rhombohedral IrTl3Na3O8 (R-3m) | r²SCAN | net magnetic moment 1.00 μB per formula unit
trigonal ZrCu2GeS4 (P3m1) | GGA-PBE | magnetic moment per formula unit 0.00 μB
monoclinic Mn3ZrP2 (C2/m) | r²SCAN | net magnetic moment 3.14 μB per formula unit
rhombohedral Al2Mn2Ti3B3 (R-3m) | GGA-PBE (remark: another spin order may be lower) | magnetic moment 2.71 μB per formula unit